Calculated properties

CoNi3Si8 [Pm-3m, #221] by r²SCAN → magnetization M 0.0 μB/atom